Crystal & Symmetry & Functional & Constant-volume heat capacity (Cv, 50 K) [J/(mol K)] & Constant-volume heat capacity (Cv, 100 K) [J/(mol K)] & Constant-volume heat capacity (Cv, 200 K) [J/(mol K)] & Constant-volume heat capacity (Cv, 298 K) [J/(mol K)] & Constant-volume heat capacity (Cv, 600 K) [J/(mol K)] & Constant-volume heat capacity (Cv, 1000 K) [J/(mol K)] & lab value \\
\hline
BeCdTe$_2$ & I-42d, No. 122 & r2SCAN+rVV10 & 38.8 & 63.2 & 82.8 & 90.8 & 97.2 & 98.8 & - \\
beta-Al2TiO5 & Cmcm & r²SCAN & 6.4 & 34.4 & 96.0 & 134.4 & 178.4 & 191.2 & heat capacity = 130 J/(mol K) (ceramic, 298 K) \\
CaO & - & r²SCAN & 3.0 & 15.8 & 34.6 & 41.8 & 47.6 & 49.0 & heat capacity = 42.8 J/(mol K) \\
YP$_5$ & P2$_1$/m, No. 11 & r²SCAN & 22.2 & 60.6 & 106.8 & 126.6 & 143.4 & 147.0 & - \\
U$_3$MnRb$_2$O$_{11}$ & R-3c, No. 167 & r2SCAN+U & 80 & 180 & 296 & 350 & 401 & 415 & - \\
Te$_4$O$_9$ & R-3, No. 148 & r2SCAN+rVV10 & 43 & 105 & 196 & 247 & 299 & 315 & - \\
CuNiC$_4$N$_4$ & Cmcm, No. 63 & r2SCAN+rVV10 & 39 & 81 & 144 & 175 & 209 & 227 & - \\
VCoO$_3$ & P-1, No. 2 & r2SCAN+U & 8.5 & 33.0 & 73.0 & 94.5 & 115.5 & 121.0 & - \\
HfRbF$_5$ & Cmce, No. 64 & r²SCAN & 41.3 & 81.2 & 128.8 & 149.1 & 167.3 & 172.2 & - \\
FeC$_4$O$_4$·2H$_2$O & R-3, No. 148 & r2SCAN+U+rVV10 & 38 & 86 & 147 & 192 & 270 & 314 & - \\
Zr$_3$HfO$_8$ & P-1, No. 2 & r²SCAN & 23 & 80 & 174 & 226 & 276 & 290 & - \\
Mn$_3$Cs$_4$Cl$_{10}$ & I4/mmm, No. 139 & r2SCAN+U+rVV10 & 189 & 321 & 391 & 408 & 420 & 423 & - \\
KLi6BiO6 & R-3m & r²SCAN & 29 & 81 & 195 & 259 & 322 & 339 & - \\
K4Mo2O6S2·3H2O & C2/c & r²SCAN & 129 & 237 & 340 & 398 & 472 & 508 & - \\
Sb$_2$O$_9$S$_2$ & P4$_1$2$_1$2, No. 92 & r²SCAN & 60 & 114 & 177 & 218 & 282 & 307 & - \\
WSrF$_5$ & C2/c, No. 15 & r2SCAN+U & 46.9 & 91.7 & 134.4 & 152.6 & 168.0 & 172.2 & - \\
Bi$_2$SiO$_5$ & Cmc2$_1$, No. 36 & r²SCAN & 37.6 & 74.4 & 123.2 & 150.4 & 182.4 & 192.8 & - \\
MgMnSe$_2$O$_8$ & I-4m2, No. 119 & r2SCAN+U & 41 & 107 & 182 & 222 & 271 & 288 & - \\
MgB$_2$O$_4$ & C2/c, No. 15 & r²SCAN & 3.5 & 18.9 & 59.5 & 91.7 & 142.1 & 161.0 & - \\
GaZr$_2$ & I4/mcm, No. 140 & r²SCAN & 22.2 & 51.3 & 67.5 & 71.4 & 74.1 & 74.4 & - \\
V$_3$SnO$_8$ & P1, No. 1 & r2SCAN+U & 16 & 66 & 163 & 218 & 274 & 289 & - \\
Zn3Ta2O8 & C2/c & r²SCAN & 47 & 110 & 199 & 247 & 300 & 315 & - \\
AlInCu$_2$S$_4$ & I-42m, No. 121 & r²SCAN & 51.2 & 101.6 & 157.6 & 177.6 & 193.6 & 197.6 & - \\
Sn$_2$Rh & I4/mcm, No. 140 & r²SCAN & 32.4 & 57.9 & 69.9 & 72.6 & 74.4 & 74.7 & - \\
RbGaH2AsO4F3 & C2/c & r²SCAN & 53 & 106 & 170 & 206 & 254 & 275 & - \\
SrSc2S4 & Pnma & r²SCAN & 31.5 & 89.6 & 142.8 & 158.9 & 170.8 & 172.9 & - \\
RhCuO$_2$ & P6$_3$/mmc, No. 194 & r²SCAN & 14.0 & 31.2 & 58.0 & 74.4 & 92.0 & 96.8 & - \\
CsCl-type AlRh & - & r²SCAN & 6.2 & 22.0 & 38.8 & 44.2 & 48.4 & 49.4 & - \\
SnMnCs$_2$Te$_4$ & Fddd, No. 70 & r2SCAN+rVV10 & 124.8 & 168.8 & 190.4 & 195.2 & 198.4 & 199.2 & - \\
ZnCdGe$_2$As$_4$ & I-4, No. 82 & r²SCAN & 62.4 & 125.6 & 174.4 & 187.2 & 196.0 & 198.4 & - \\
clinohedrite (CaZnSiO$_4$·H$_2$O) & - & r²SCAN & 20 & 62 & 119 & 154 & 201 & 223 & - \\
CsFeS$_2$O$_8$ & P-3, No. 147 & r2SCAN+U & 49 & 100 & 160 & 199 & 258 & 282 & - \\